DFT results

* CeSe₂S in No. 11: r2SCAN+rVV10 volume of the conventional unit cell (8 atoms) 209.2 Å³, volume per atom 26.15 Å³
* γ-LiAlO$_{2}$: GGA-PBEsol conventional cell volume 167.4 Å³, number of atoms in the cell 16
* BiTeI in P63mc: r2SCAN+rVV10 unit cell volume (6 atoms) 230.9 Å³
* yttrium aluminum telluride YAlTe$_{2}$ in Pm, no. 6: LDA unit cell volume 99.91 Å³, number of atoms in the cell 4
* cesium cadmium hydride Cs$_{2}$CdH$_{4}$ in I4/mmm, no. 139: r2SCAN+rVV10 unit cell volume (Z = 2) 276.1 Å³
* hexagonal close-packed Tc: GGA-PBEsol unit cell volume (2 atoms) 28.00 Å³, volume per atom 14.00 Å³
* Mg4IrAuIn2 in P-6m2: GGA-PBEsol unit cell volume (Z = 1) 158.4 Å³, volume per atom 19.80 Å³
* intermetallic Ir$_{2}$ZnAl in I4/mmm, no. 139: MS-B86bl volume of the conventional unit cell (8 atoms) 107.3 Å³